Computed values

Bi2MoO6 in Pca21 was studied in r2SCAN, where its bulk modulus equals 46 GPa.